First-principles data

crystal  symmetry  theory  unit cell volume [Å³]  number of formula units Z
Zr2TiIr2In3  Amm2  MACE-MPA-0 (machine-learned potential)  312.7  2